Simulation summary

r2SCAN predicts that Ba2Pd in P-3m1 has a unit cell volume of 140.0 Å³, a number of formula units Z of 1 and a volume per atom of 46.67 Å³.
GFN1-xTB (tight binding) predicts that Sn2GeSi4 in R3m has a unit cell volume (hexagonal axes) of 1036 Å³, a number of formula units Z of 6 and a volume per atom of 24.66 Å³.
r2SCAN predicts that Y3Rh2Cu in P-3m1 has a conventional cell volume of 242.4 Å³, a number of atoms in the cell of 12 and a volume per atom of 20.20 Å³.
r2SCAN gives KAgZnF6 in R-3m a volume of the unit cell (hexagonal axes, 54 atoms) of 807.8 Å³.
r2SCAN gives Sr3Ca2Pt2 in C2/m a conventional cell volume of 466.3 Å³ and a number of formula units Z of 2.
r2SCAN predicts that SrAs2S4 in P1 has a conventional cell volume (Z = 1) of 184.8 Å³.
OFR2 gives YAu2Ge2 in I4/mmm a unit cell volume (Z = 2) of 193.8 Å³.
EAM (force field) predicts that Pt5Cu4 in I4/mmm has a unit-cell volume of 235.2 Å³ and a number of formula units Z of 2.